Calculated properties

According to HSE06, CaSiSe3 [P2_1/c] has a calculated bandgap of 2.8 eV. At the r2SCAN level, the (001) face of Ta12NbO33 [C2] (outermost layer O, subsurface Nb and, on the other side, outermost layer O, subsurface Ta) shows a γ_avg of 1.23 J/m² and a mean direction-averaged surface stress (tensile positive) of 3.6 N/m. At the r2SCAN level, WFe2Be [Fm-3m] shows a W 5d partial density of states at the Fermi level per eV per W atom of 0.12 and a Fe 3d partial density of states at the Fermi level per eV per Fe atom of 0.51. According to r2SCAN, PdGe2 [Fm-3m] has an intensity reflection coefficient at 450 nm of 61 %, an intensity reflection coefficient at 550 nm of 63 %, an intensity reflection coefficient at 633 nm of 58 % and an intensity reflection coefficient at 650 nm of 58 %. According to r2SCAN, brannerite-type ZnV2O6 [C2/m] has a ⟨V_Bader⟩(Zn) of 9.1 Å3, a ⟨V_Bader⟩(V) of 6.7 Å3 and a ⟨V_Bader⟩(O) of 12.9 Å3. According to r2SCAN, SmPdGa [Pnma] has a bulk modulus of 97 GPa. At the r2SCAN level, HfTiCr3As5 [R3m] shows a maximum atomic magnetic moment μ_max of 2.96 Bohr magnetons, a magnetization of 0.00 T, a magnitude of the spin polarisation of the Fermi-level density of states of 0.00 % and an energy change from FM to the most stable non-FM ordering of -18 meV per magnetic atom. At the HSE06 level, CdInAsS [P3m1] shows a calculated direct gap Eg^dir of 1.01 eV. According to HSE06, Li2ZrWN4 [Pmn2_1] has a calculated direct gap Eg^dir of 3.48 eV, a calculated energy gap including spin-orbit interaction of 3.13 eV and a calculated SOC-corrected minimum direct gap of 3.44 eV. At the r2SCAN level, YScRh2Ga4 [Amm2] shows a (ρλ)_max (worst transport axis) of 14.5 ×10⁻¹⁶ Ω m². At the r2SCAN level, PbCuO2Cl [Cmcm] shows an energy above the convex hull of 23 meV/atom, an E_coh per atom of 3.77 eV atom⁻¹, a theoretical density of 6.28 g cm⁻³ and a DFT+SOC formation energy of -0.961 eV atom⁻¹. At the r2SCAN+rVV10 level, C26H16N6 [P-1] shows a hole mass along an axis tilted 4° from [011] of 2.5 m₀ and a hole mass along an axis tilted 3° from [110] of 19 m₀. At the rev-vdW-DF2 level, K2CdGeSe4 [I-4] shows a ΔHf of -0.8 eV atom⁻¹. At the r2SCAN+rVV10 level, Tl2NpCl6 [P2_1/c] shows an electron effective mass along a direction 19° from [101] of 11 m₀, an electron effective mass along b of 13 m₀ and an electron effective mass along a direction 16° from [10−1] of 15 m₀. At the r2SCAN+rVV10 level, the (001) face of Y4In2Se7 [C2/m] shows a surface energy γ of 0.7 J/m². At the HSE06 level, HgInSCl [R3m] shows a calculated direct gap Eg^dir of 1.92 eV, a calculated energy gap including spin-orbit interaction of 1.51 eV and a calculated SOC-corrected minimum direct gap of 1.92 eV. According to r2SCAN, Cs3SrAg2(SCN)7 [I-42m] has a C–N nearest-neighbor distance of 1.17 Å, a C–S nearest-neighbor distance of 1.64 Å, an Ag–S nearest-neighbor distance of 2.54 Å, a Sr–N nearest-neighbor distance of 2.72 Å, a Cs–N nearest-neighbor distance of 3.20 Å and a Cs–C nearest-neighbor distance of 3.66 Å. At the r2SCAN level, LaFeSi [P4/nmm] shows an average linear TEC at T = 1000 K of 11.8 ppm/°C and an average linear TEC at T = 1300 K of 12.0 ppm/°C. According to r2SCAN, MnZrSe3 [C2/m] (remark: without LO-TO splitting) has a highest Γ-point phonon frequency of 229 cm^-1. According to r2SCAN, MoMn2SnN [P4/mmm] has a Mn–N nearest-neighbor distance of 2.04 Å, a Mo–N nearest-neighbor distance of 2.07 Å and a Mo–Sn nearest-neighbor distance of 2.88 Å. According to r2SCAN+rVV10, La2O3-Ta2O5 glass (molar ratio 50:50) (remark: a learned potential made the glass) has a phonon heat capacity Cv(100 K) in the harmonic approximation of 0.145 J g⁻¹ K⁻¹, a phonon heat capacity Cv(150 K) in the harmonic approximation of 0.204 J g⁻¹ K⁻¹, a phonon heat capacity Cv(200 K) in the harmonic approximation of 0.248 J g⁻¹ K⁻¹, a phonon heat capacity Cv(250 K) in the harmonic approximation of 0.281 J g⁻¹ K⁻¹, a phonon heat capacity Cv(300 K) in the harmonic approximation of 0.304 J g⁻¹ K⁻¹ and a phonon heat capacity Cv(400 K) in the harmonic approximation of 0.335 J g⁻¹ K⁻¹. According to r2SCAN+rVV10, F-43m GaP(110) on Pnma NdGaO3(001), fit 2 has a W_sep of 1.57 J/m², a shortest distance across the interface of 1.97 Å and an interface dipole of 1.24 eV. At the r2SCAN level, Sr2Cu3ZnAs4 [P-4m2] shows a spectral position of the reflectivity minimum of 660 nm and a reflectance R(λ_dip) of 33 %. According to r2SCAN+rVV10, AlSb2S4Cl [C2/m] has an Al–S nearest-neighbor distance of 2.32 Å, a Sb–S nearest-neighbor distance of 2.48 Å and an Al–Cl nearest-neighbor distance of 2.54 Å. According to r2SCAN, KNaCaMg5Si8O22F2 [C2] has a ⟨V_Bader⟩(K) of 19.1 Å3, a ⟨V_Bader⟩(Na) of 8.5 Å3, a ⟨V_Bader⟩(Ca) of 11.9 Å3, a ⟨V_Bader⟩(Mg) of 4.5 Å3, a ⟨V_Bader⟩(Si) of 2.8 Å3 and a ⟨V_Bader⟩(O) of 15.5 Å3. At the r2SCAN level, Ga2SiSe [I-42d] shows an average phonon frequency of the Ga atoms of 157 cm^-1, an average phonon frequency of the Si atoms of 328 cm^-1 and an average phonon frequency of the Se atoms of 149 cm^-1. At the PBEsol + spin-orbit coupling level, W3Mo [Fm-3m] shows an electron-phonon interaction constant λel-ph of 0.28, a share of the total EPC constant due to the three lowest-frequency phonon branches of 25 %, a superconducting transition temperature of 0.00 K, a superconducting Tc from anisotropic theory of 0.00 K, a γ (with electron-phonon mass enhancement) of 4.9 mJ/(K² mol of formula units) and a spin-summed density of states at the Fermi energy of 0.41 per eV per atom. According to r2SCAN, Ba2PdAuIn4 [Amm2] has an intensity reflection coefficient at 450 nm of 50 %, an intensity reflection coefficient at 550 nm of 52 %, an intensity reflection coefficient at 633 nm of 52 % and an intensity reflection coefficient at 650 nm of 52 %. According to r2SCAN, the (11-21) face of HoMgIn [P-62m] (outermost layer 2 In, subsurface 2 Ho) has a work function of 4.0 eV. At the r2SCAN level, Mg2BN2Br [C2/c] shows an electric field gradient Vzz at Mg of -3.65 ×10²¹ V/m², an EFG asymmetry parameter η at the Mg site of 0.95, an unsigned quadrupole coupling constant (QCC) of Mg of 17.6 MHz, a highest zero-field quadrupole resonance frequency of the Mg nuclei of 4.68 MHz, an electric field gradient Vzz at B of -4.01 ×10²¹ V/m² and an EFG asymmetry parameter η at the B site of 0.03. According to r2SCAN, Sc3Zr3FeSb2 [P-62m] has a real part of the dielectric function at 633 nm of 2.1 and an imaginary permittivity ε″ at 633 nm of 18. At the r2SCAN level, Ca3Mg4Au4 [Immm] shows a plasma energy of 4.00 eV, an rms band velocity at the Fermi level of 5.72 ×10⁵ m/s, a ρ0 × λ of 19.6 ×10⁻¹⁶ Ω m², a minimum plasma frequency of 3.33 eV, a highest plasma frequency ωp in any direction of 4.70 eV and a product of resistivity and electron mean free path along the most favourable axis of 15.1 ×10⁻¹⁶ Ω m².